First-principles data

[r2SCAN+U] monoclinic CaCrP4O12 (C2/c, no. 15): energy above the ground-state hull = 35 meV atom⁻¹, density ρ = 2.84 g/cc
[r2SCAN+rVV10] monoclinic Ba3P (C2/m, no. 12): density ρ = 3.47 g/cc, E_coh = 3.32 eV atom⁻¹, DOS at the Fermi level = 0.382 per eV per atom
[HSE06 hybrid DFT] monoclinic Ca3Ga2P4 (C2/c, no. 15), C_P center, Wyckoff position 8f (0.15, 0.09, 0.94): E(0/-1) - E_VBM = 0.01 eV, E_CBM - E(0/-1) = 1.67 eV
[HSE06 hybrid DFT] hexagonal ErAgSi (P-62m, no. 189), hole transport: Seebeck coefficient at 900 K and a carrier concentration of 1e+18 cm⁻³ = -13 uV/K, Seebeck coefficient at 900 K and a carrier concentration of 1e+19 cm⁻³ = -13 uV/K, Seebeck coefficient at 900 K and a carrier concentration of 1e+20 cm⁻³ = -6 uV/K, Seebeck coefficient at 900 K and a carrier concentration of 1e+21 cm⁻³ = 55 uV/K
[rVV10] zircon-type scandium(III) phosphate (I4_1/amd, no. 141): formation energy per atom = -3.03 eV atom⁻¹
[r2SCAN+U] trigonal Ba3ZnFe2O9 (P-3m1, no. 164): net magnetization = 0.44 μB per atom
[r2SCAN meta-GGA] TaZn3 (Pm-3m): reflectance dip wavelength = 580 nm, reflectivity at the dip = 37 %
[r2SCAN meta-GGA] HfPt2Au (P4/mmm): electronic density of states N(EF) with SO coupling = 0.26 per eV per atom
[r2SCAN with spin–orbit coupling] SrNb2V2O11 (Cm), holes: maximum PF/τ at room temperature = 9.2 ×10¹⁰ W/(m K² s), maximum PF/τ at 600 K = 21 ×10¹⁰ W/(m K² s), maximum PF/τ at 900 K = 28 ×10¹⁰ W/(m K² s)
[r2SCAN+rVV10] RuO2 (100) on TiAl3 (112): work of interfacial separation = 5.25 J/m^2, closest atomic contact across the interface = 1.77 Å, contact potential difference Φ(RuO2) − Φ(TiAl3) = 1.57 eV
[r2SCAN meta-GGA] tetragonal ScMgRh4Al2 (P4/mmm, no. 123): Drude plasma frequency = 4.3 eV, ⟨v_F²⟩^(1/2) = 0.69 ×10⁶ m/s, electronic density of states N(EF) for both spin directions = 0.21 per eV per atom, λep = 0.08, transport electron-phonon coupling constant = 0.08, median phonon energy weighted by α_tr²F(ω)/ω = 20 meV
[rVV10] monoclinic SnReS4 (C2/m, no. 12), at p = 6 GPa: electronic density of states near the Fermi level (within about 0.2 eV) = 0.596 states/eV per atom, maximum site-projected spin moment = 0.000 μ_B